Calculated properties

crystal  space group  case  theory  remark  result  experiment
Ti8N5  P-4m2  -  r2SCAN  -  plasma frequency 2.83 eV; RMS Fermi velocity 2.79 ×10⁵ m/s; electrical resistivity times electron MFP 20.2 ×10⁻¹⁶ Ω m²; minimum plasma frequency 2.81 eV; largest principal plasma frequency 2.87 eV; ρ × λ (best axis) 19.9 ×10⁻¹⁶ Ω m²  -
Sr3In2Sn3  Cmcm  -  r2SCAN  -  5s-projected electron count per In site in the occupied bands 1.3; centre of gravity of the occupied In 5s states with respect to the Fermi energy -6.00 eV; 5p-projected electron count per In site in the occupied bands 2.3; centre of gravity of the occupied In 5p states with respect to the Fermi energy -3.19 eV; 5s-projected electron count per Sn site in the occupied bands 1.5; centre of gravity of the occupied Sn 5s states with respect to the Fermi energy -7.24 eV  -
C8H10N2  P21/c  at a pressure of 2 GPa  r2SCAN  doubtful  electron effective mass m* 1.57 m_0  -
Mn2Ga2Se5  P-3m1  -  HSE06  -  computed energy gap 0.7 eV  -
ordered CdSe0.25S0.75  Pmn21  -  r²SCAN + SOC  -  intrinsic Seebeck coefficient at 900 K -642 uV/K  -
HfO0.074Se1.926  P-3m1  random solid solution  r²SCAN+rVV10  The cell didn't keep the structure that is given, since its atoms moved up to 0.9 Å from their sites, so its values are those of a distorted form  atomic volume 25 A^3/atom  -
K4U3PuS8  R-3m  -  r²SCAN+rVV10  -  saturation magnetization 0.38 T  -
calcite-type zinc(II) carbonate  -  -  r2SCAN  -  mean on-site interatomic force constant (IFC) for Zn 128 N/m; mean on-site interatomic force constant (IFC) for C 900 N/m; mean on-site interatomic force constant (IFC) for O 408 N/m  -
ordered NiIn0.5Al0.5  P4/mmm  -  r2SCAN  -  3p-projected electron count per Al site in the occupied bands 2.4; centre of gravity of the occupied Al 3p states with respect to the Fermi energy -4.34 eV  -
NaCrF6  P-1  -  r²SCAN+U  -  net magnetization 0.1 Bohr magnetons per atom  -
FeF3 (iron trifluoride)  Cmcm  -  r²SCAN+U  -  formation energy per atom -2.5 eV per atom  FeF3 (trigonal, R-3c): formation enthalpy = -1042 kJ/mol, or -2.7 eV/atom
Na3LiCrSbO6  C2  -  HSE06  -  computed lowest direct bandgap 4.50 eV; computed band gap including spin-orbit coupling 4.46 eV  -
Sr3Sc2ZrO9  P-3m1  on the lattice of Ba3Sc2ZrO9  r2SCAN  -  average nearest-neighbour interatomic distance 2.255 Å; mean bond length between the Sr site and its 12 nearest neighbours 2.967 Å  -
Mn2CoAl  F-43m  uniaxial [001] strain of +0.5%  r2SCAN  -  lowest zone-centre optic mode frequency (negative when imaginary) 168.3 cm⁻¹  -
Mg16CrAl12  R3m  -  r2SCAN  -  net magnetization 0.0 Bohr magnetons per atom  -
MgHg2Te3  Cc  -  r²SCAN + SOC  The undoped crystal's own electrons and holes change the coefficient by 10 μV/K or more up to 10¹⁸ per cm³ at 600 K and up to 10¹⁹ at 900 K, and the second set's often at heavier doping and lower temperature too. Those values, of which some even have their sign reversed, hang on the gap, and on giving electrons and holes the same relaxation time. r2SCAN usually makes a gap too narrow. HSE06 gives these bands a gap of 0.77 eV  undoped electrical conductivity over relaxation time along the best-conducting direction at 300 K 0.00017 ×10¹⁸ per Ω m s; undoped electrical conductivity over relaxation time along the best-conducting direction at 600 K 0.038 ×10¹⁸ per Ω m s; undoped electrical conductivity over relaxation time along the best-conducting direction at 900 K 0.28 ×10¹⁸ per Ω m s; relaxation-time-normalized conductivity at 300 K (undoped, second-highest principal value) 0.00016 ×10¹⁸ per Ω m s; relaxation-time-normalized conductivity at 600 K (undoped, second-highest principal value) 0.037 ×10¹⁸ per Ω m s; relaxation-time-normalized conductivity at 900 K (undoped, second-highest principal value) 0.28 ×10¹⁸ per Ω m s  -
LiNi2O4  Imma  -  r²SCAN+U  -  G 68 GPa; Young's modulus 177 GPa  -
AgTiPS5  P-1  -  r²SCAN+rVV10  -  incompressibility 22 GPa  -
pyrochlore europium stannate  -  -  r2SCAN  -  N_V (300 K) 1.8e+21 per cm³; splitting between the top valence band and the next same-spin band 0.00 eV; absolute energy difference between the majority- and minority-spin VBMs 0.38 eV  -
Pd3As2S8  P-3m1  temperature: 600 K  r²SCAN+rVV10  -  phonon frequency below which 50% of the heat is carried for a grain size of 100 nm 32 cm⁻¹; phonon frequency below which 90% of the heat is carried for a grain size of 100 nm 126 cm⁻¹  -
Ag3Zn2Al  P4/mmm  -  r2SCAN  -  4d-projected electron count per Ag site in the occupied bands 9.8; centre of gravity of the occupied Ag 4d states with respect to the Fermi energy -5.79 eV; 3d-projected electron count per Zn site in the occupied bands 10; centre of gravity of the occupied Zn 3d states with respect to the Fermi energy -7.97 eV; 3p-projected electron count per Al site in the occupied bands 2.7; centre of gravity of the occupied Al 3p states with respect to the Fermi energy -4.15 eV  -
Sc3Pd2CuIn3  P-62m  -  r2SCAN  -  formation energy per atom -0.7 eV per atom  -
ThPtIn  P-62m  (10-10) surface, 13.0 Å film  HSE06  -  density of electronic states g(E) within roughly 0.2 eV on either side of the Fermi level 0.512 states/eV per atom  -
Sc12Hf4N15  Im-3m  -  r2SCAN  -  mass density 6.66 g/cm3; decomposition energy ΔE_d (compound minus competing phases) 12 meV/atom; cohesive energy 6.81 eV per atom; D(E_F) 0.18 per eV per atom  -